compound	space group	method	result
Ti2Ga2O7	P21/c, No. 14	the study of doping limits (r²SCAN, against HSE06's band edges)	upper limit of the Fermi level under n-type doping, measured down from the CBM 1.04 eV; p-type doping limit relative to the valence band maximum 1.90 eV
RhMn4Ta5	P4/mmm, No. 123	r2SCAN	average interband dielectric loss factor ε″ over the 800–2500 nm band 34